DFT results

At the GGA-PBE level, CsMgAs [P4/nmm] shows a conventional cell volume (Z = 2) of 194.0 Å³.
According to r²SCAN, Ca2SO [P4/mmm] has a conventional cell volume (Z = 1) of 76.15 Å³.
At the PET-OMAD-S (machine-learned potential) level, Cd4S3Te [R3m] shows a conventional cell volume (hexagonal axes) of 644.9 Å³ and a number of formula units Z of 3.
At the r2SCAN+U level, LiZn2CoMn2O8 [C2221] shows a conventional cell volume of 1086 Å³ and a number of atoms in the cell of 112.
According to GGA-PBEsol, zinc-blende InAs [F-43m] has a conventional cell volume (8 atoms) of 230.2 Å³ and a volume per atom of 28.78 Å³.
At the r2SCAN+rVV10 level, Y2Se3 [Immm] shows a conventional cell volume (10 atoms) of 288.8 Å³.
At the PET-OMAD-S (machine-learned potential) level, La2MgIn9 [P-3m1] shows a conventional cell volume (Z = 1) of 302.7 Å³ and a volume per atom of 25.23 Å³.
According to optB86b-vdW, 1T-TiS2 has a conventional cell volume of 56.49 Å³ and a number of formula units Z of 1.
At the LDA level, O [P42/mnm] shows a conventional cell volume (4 atoms) of 59.41 Å³.
At the r²SCAN level, CsYS2 [P63/mmc] shows a conventional cell volume of 232.7 Å³, a number of atoms in the cell of 8 and a volume per atom of 29.09 Å³.
According to r2SCAN+rVV10, Ag3IBr2 [Pmmm] has a conventional cell volume (12 atoms) of 300.7 Å³.
According to optB86b-vdW, HoIr2 [Fd-3m] has a conventional cell volume (Z = 8) of 423.8 Å³.